SnZn3Sb3 in #148 | r²SCAN+rVV10 | states at the Fermi level: 0.29 per eV per atom
Ag2GeTeO6 in #163 | DFT-r2SCAN | hole mass (in the ab plane): 3.5 m_e | hole mass (along c): 1.1 m_e
SnGa4Sb2Se in #121 | Boltzmann equation in r²SCAN+rVV10 | ratio of the best direction's lattice thermal conductivity to the worst's at 300 K by the Boltzmann equation in r2SCAN: 1.21 | lattice thermal conductivity in its worst direction at 300 K by the Boltzmann equation in r2SCAN: 9.62 W/(m K) | mean width of the phonons, as a share of their frequency, in r2SCAN with dispersion forces at 300 K: 0.8 % | mean lattice thermal conductivity at 300 K by the Boltzmann equation in r2SCAN: 10.98 W/(m K)
Ca3IrCu in Pmmn | DFT-r2SCAN | theoretical band gap: 0.00 eV
LaSeO4Cl in #12 | DFT-r2SCAN | hole mass (along c): 0.66 m_e
SnS2 (tin disulfide) in #166, conduction electrons | HSE06 + spin-orbit coupling | Seebeck coefficient at 600 K (doping 1e+18 per cm³): -627 μV/K | Seebeck coefficient at 600 K (doping 1e+19 per cm³): -429 μV/K | Seebeck coefficient at 600 K (doping 1e+20 per cm³): -233 μV/K | Seebeck coefficient at 600 K (doping 1e+21 per cm³): -66 μV/K
ZnCr2O4(110) (Fd-3m)/Ge(110) (Fd-3m) interface, coincidence cell 2 | r²SCAN+rVV10 | work of separation: 1.68 J/m² | shortest distance across: 1.86 Å | interface dipole: -0.551 eV
HgCeRbTe3 in #63 | r²SCAN+rVV10 | field gradient Vzz (Rb): 0.51 ×10²¹ V/m² | quadrupole coupling size (Rb): 1.63 MHz | highest NQR line (Rb): 0.820 MHz
monoclinic copper germanium sulfide, temperature: 300 | Boltzmann equation in r²SCAN | mean lattice thermal conductivity in r2SCAN at 300 K: 6.01 W/(m K) | lattice thermal conductivity in its worst direction at 300 K by the Boltzmann equation in r2SCAN: 5.77 W/(m K) | ratio of the best direction's lattice thermal conductivity to the worst's at 300 K by the Boltzmann equation in r2SCAN: 1.10 | mean width of the phonons, as a share of their frequency, at 300 K by the Boltzmann equation in r2SCAN: 3.45 % [observed: thermal conductivity = 1.2 W/(m K) (polycrystal, 298 K)]
Ru4Al3B2 in P4/mmm | DFT-r2SCAN | rms displacement along one axis at 0 K (Ru): 0.031 Å | rms displacement along one axis at 0 K (Al): 0.047 Å | rms displacement along one axis at 0 K (B): 0.058 Å
BeMgO2 in #33 | DFT-r2SCAN | electronic permittivity: 2.89 | ionic permittivity: 4.30 | refractive index: 1.70 | birefringence: 0.012 | reflectance below the gap: 0.067 | electronic polarisability: 3.33 Å³ per formula unit
InMg7 in #187 | PET-MAD-S 1.6 (machine-learned potential) (remark: without LO-TO splitting) | top optical phonon: 259 cm⁻¹
Ti5ZrO6 in #189 | DFT-HSE06 | theoretical band gap: 0.00 eV
BiMnB2O6 in #2 | r²SCAN+U | electrons per atom (filled shells, B 2p): 1.0 | band centre from the valence band top (filled shells, B 2p): -5.64 eV | electrons per atom (filled shells, O 2p): 5.0 | band centre from the valence band top (filled shells, O 2p): -4.11 eV
MnLi2GeO4 in #31 | r²SCAN+U, by a search for non-collinear orders | net moment with spins free to turn: 0.00 μB per formula unit
monolayer ScOBr stacked on monolayer SnSe | r²SCAN+rVV10 | binding energy: 12.6 meV/Å² | spacing: 3.49 Å | interface dipole: -0.0935 eV
wurtzite GaN in P63mc, C on Ga's site next to P on N's site | DFT-HSE06 (remark: C_Ga–P_N can rearrange into a lower defect) | metastable transition level above valence band (+4/+3): 0.07 eV | metastable transition level below conduction band (+4/+3): 3.12 eV | metastable transition level above valence band (+3/+2): 0.73 eV | metastable transition level below conduction band (+3/+2): 2.47 eV
Al2Ag2Se3S in #5 | DFT-r2SCAN | vibrational free energy (50 K): 33 meV/atom | vibrational free energy (100 K): 27 meV/atom | vibrational free energy (200 K): 5 meV/atom | vibrational free energy (298 K): -28 meV/atom | vibrational free energy (600 K): -170 meV/atom | vibrational free energy (1000 K): -417 meV/atom
Gd3WO9B in #173 | DFT-r2SCAN | energy of formation: -3.27 eV per atom
FeAcSbO6 in #163 | r²SCAN+U | electron mass (in the ab plane): 1.0 m_e | electron mass (along c): 2.2 m_e
GaRhCe in #62 | DFT-r2SCAN | plasma frequency: 2.37 eV | rms Fermi velocity: 1.75 ×10⁵ m/s | resistivity times mean free path: 19.7 ×10⁻¹⁶ Ω m² | lowest plasma frequency: 2.13 eV | highest plasma frequency: 2.73 eV | resistivity times mean free path along best axis: 15.7 ×10⁻¹⁶ Ω m²
ErCsP4O12 in #14 | DFT-HSE06 (remark: 4f levels left out) | theoretical band gap: 7.67 eV
NaKTe in #62 | r²SCAN+rVV10 | gap slope with pressure: 166 meV/GPa | theoretical gap slope with log volume: -3.31 eV | theoretical least direct gap slope with log volume: -3.31 eV | hydrostatic bulk modulus: 19.9 GPa
Bi2O2Te in I4/mmm, (101) surface, ending in Bi over O, from the bulk band edges | DFT-r2SCAN | surface electron affinity: 3.68 eV